O8Si3Sn (#42) | SevenNet-0 (machine-learned potential) | cell volume V: 975.1 Å³ | number of formula units Z: 4
LuNbO4 (lutetium niobate) (#50) | SevenNet-0 (machine-learned potential) | volume of the unit cell: 142.9 Å³ | number of formula units Z: 2 | volume per atom: 11.91 Å³
BaCdO2 (#166) | r2SCAN | unit cell volume (hexagonal axes, Z = 3): 199.7 Å³
Zn(ClO2)2 (P-1) | r2SCAN | unit cell volume (Z = 1): 98.77 Å³
Mn2P (dimanganese phosphide) (#63) | r2SCAN | volume of the conventional unit cell (12 atoms): 153.5 Å³
GaNi3Te2 (#194) | r²SCAN+rVV10 | conventional cell volume: 216.6 Å³ | number of formula units Z: 2
CF2Y2 (#164) | r²SCAN+D4 | unit-cell volume (5 atoms): 73.05 Å³ | volume per atom: 14.61 Å³
lawsonite (CaAl2Si2O7(OH)2·H2O) (#63) | LDA | unit cell volume (Z = 4): 651.3 Å³
IrAgCu2 (P4/mmm) | PET-OMat-S (machine-learned potential) | unit cell volume: 56.01 Å³ | number of atoms in the cell: 4
HfPtS2Se2 (#8) | PET-MAD-S 1.6+D3(BJ) (machine-learned potential) | conventional cell volume (Z = 2): 263.9 Å³
CN3Nb4 (#164) | PBEsol | cell volume (8 atoms): 84.47 Å³ | volume per atom: 10.56 Å³
HfMgN2 (#156) | HSE06 | cell volume V: 49.64 Å³ | number of formula units Z: 1 | volume per atom: 12.41 Å³
wurtzite aluminum nitride (#186) | rev-vdW-DF2 | cell volume V (Z = 2): 42.36 Å³ | volume per atom: 10.59 Å³
AgS2Tm (#166) | PET-OMat-S (machine-learned potential) | cell volume (hexagonal axes, Z = 3): 253.4 Å³
CaMg3Ge4P8 (P-4) | r2SCAN | unit-cell volume (16 atoms): 365.3 Å³
Fe3CuO (Pm-3m) | LDA | unit-cell volume: 50.54 Å³ | number of atoms in the cell: 5
Pd2AsTe (P-6m2) | r2SCAN | volume of the conventional unit cell (Z = 1): 78.60 Å³
Ta4InGa (C2/m) | PBEsol | unit cell volume: 212.3 Å³ | number of formula units Z: 2
As5Ca3Ni6 (#59) | r2SCAN | volume of the conventional unit cell: 452.8 Å³ | number of atoms in the cell: 28
Al4Cl4S3Se (#156) | PET-OMAD-S+D3(BJ) (machine-learned potential) | unit cell volume (12 atoms): 271.4 Å³ | volume per atom: 22.62 Å³
AlCdGa3O8Zn (#160) | PBEsol+U | unit cell volume (hexagonal axes): 447.9 Å³ | number of formula units Z: 3
AlBiNbO8Ta (#3) | PBEsol | unit cell volume: 142.2 Å³ | number of atoms in the cell: 12
CrF6Rb (#148) | r²SCAN+U | unit cell volume (hexagonal axes): 358.6 Å³ | number of atoms in the cell: 24
AsBiSe3 (#62) | optB86b-vdW | volume of the unit cell (20 atoms): 528.4 Å³ | volume per atom: 26.42 Å³
HgF2·H2O (#14) | r²SCAN+rVV10 | volume of the conventional unit cell: 487.2 Å³ | number of atoms in the cell: 48 | volume per atom: 10.15 Å³
AuTa (#129) | r2SCAN | unit cell volume: 70.22 Å³ | number of formula units Z: 2 | volume per atom: 17.56 Å³
GeO4Pb (#109) | PBEsol | conventional cell volume (Z = 4): 282.9 Å³
O32RuY15 (#8) | r2SCAN | unit cell volume: 1230 Å³ | number of formula units Z: 2
Rb2S2Se2SrZn2 (#8) | MACE-MPA-0 (machine-learned potential) | volume of the unit cell: 523.8 Å³ | number of formula units Z: 2
Hf2TiO6 (P21/c) | r²SCAN0 | unit cell volume: 394.2 Å³ | number of formula units Z: 4 | volume per atom: 10.95 Å³
BaSrPdMg (R3m) | optB86b-vdW | unit cell volume (hexagonal axes, Z = 3): 439.9 Å³
Ba3Ga2Sn4 (#12) | r2SCAN | volume of the conventional unit cell (Z = 2): 582.5 Å³